CuK2Te2 (C2/m) by r2SCAN+rVV10 → abs. cross section per particle volume (small sphere in water, 400–700 nm) 4.4 μm²/μm³, abs. cross section per particle volume (small sphere in water, 700–1350 nm) 22 μm²/μm³
Ag5BiSe5 (C2/m) by DFT-r2SCAN → elastic modulus c44 12.3 GPa, elastic modulus c55 22.2 GPa, elastic modulus c66 12.4 GPa, elastic modulus c15 -4.4 GPa, elastic modulus c25 2.5 GPa, elastic modulus c35 12.1 GPa